Zr3Se4 (P63/m, No. 176) by r2SCAN+rVV10 -> ε_2^inter(3 eV) 6.9, ε_2^inter(5 eV) 7.2
Ca2Pd4Sn3Bi (P-4m2, No. 115) by DFT (r2SCAN) -> ε_2^inter(0.5 eV) 79, ε_2^inter(0.75 eV) 55, ε_2^inter(1 eV) 40, ε_2^inter(1.25 eV) 23, ε_2^inter(1.5 eV) 14, ε_2^inter(2 eV) 8.2
CuSi (Pnma, No. 62) by DFT (r2SCAN) -> ε_2^inter(3 eV) 25, ε_2^inter(5 eV) 7.9
YAuAl3 (Pnma, No. 62) by DFT (r2SCAN) -> ε_2^inter(0.5 eV) 42, ε_2^inter(0.75 eV) 39, ε_2^inter(1 eV) 36, ε_2^inter(1.25 eV) 32, ε_2^inter(1.5 eV) 28, ε_2^inter(2 eV) 28
Y8Si3PTe4 (R-3m, No. 166) by r2SCAN+rVV10 -> ε_2^inter(0.5 eV) 0.57, ε_2^inter(0.75 eV) 1.7, ε_2^inter(1 eV) 3.9, ε_2^inter(1.25 eV) 9.8, ε_2^inter(1.5 eV) 12, ε_2^inter(2 eV) 11
RhPt4In (C2/m) by DFT (r2SCAN) -> ε_2^inter(3 eV) 12, ε_2^inter(5 eV) 5.5
LaYNi2 (Amm2, No. 38) by DFT (r2SCAN) -> ε_2^inter(0.5 eV) 65, ε_2^inter(0.75 eV) 38, ε_2^inter(1 eV) 27, ε_2^inter(1.25 eV) 26, ε_2^inter(1.5 eV) 20, ε_2^inter(2 eV) 20
Fe4ZnGaC2 (P-6m2, No. 187) by DFT (r2SCAN) -> ε_2^inter(0.5 eV) 11, ε_2^inter(0.75 eV) 31, ε_2^inter(1 eV) 28, ε_2^inter(1.25 eV) 25, ε_2^inter(1.5 eV) 27, ε_2^inter(2 eV) 25